Simulation summary

ScSe(100) [Fm-3m] on a Rb₂P₃(011) [Fmmm] substrate | r²SCAN+rVV10 (remark: this method failed a lab check: work of separation) | interfacial work of separation 0.63 J m-2
YGe₃(010) [Cmcm] on a CoSi₂(110) [Fm-3m] substrate | r²SCAN+rVV10 | interfacial work of separation 2.92 J m-2 | shortest film–substrate distance 2.35 angstrom | contact potential V_c 0.104 eV
Bi₂In₄S₉(001) [P2₁/m] on a HgF₂(110) [Fm-3m] substrate | r²SCAN+rVV10 | interfacial work of separation 1.27 J m-2 | shortest film–substrate distance 2.12 angstrom | interface dipole potential step ΔV 0.12 eV
HfTe₂(0001) [P-3m1] on a RbLaO₂(10-11) [R-3m] substrate | r²SCAN+rVV10 (remark: this method failed a lab check: work of separation) | interfacial work of separation 0.25 J m-2
R-3m NaHoS2(10-14) on Fd-3m Ge(100) | r²SCAN+rVV10 | interfacial work of separation 0.978 J m-2 | shortest film–substrate distance 2.44 angstrom | interface dipole potential step ΔV -1.42 eV
BaSnO₃(110) [Pm-3m] on a CuBSe₂(110) [I-42d] substrate | r²SCAN+rVV10 | interfacial work of separation 1.31 J m-2 | shortest film–substrate distance 1.31 angstrom | interface dipole potential step ΔV -0.40 eV
Ni₃S₂(10-11) [R32] on a Bi₄Te₃(10-11) [R-3m] substrate, lattice match 2 | r²SCAN+rVV10 (remark: this method failed a lab check: work of separation) | interfacial work of separation 0.804 J m-2
C(0001) [P6₃/mmc] on a Sb₂Te(0001) [P-3m1] substrate | r²SCAN+rVV10 | interfacial work of separation 0.295 J m-2 | shortest film–substrate distance 3.81 angstrom | contact potential V_c 0.00460 eV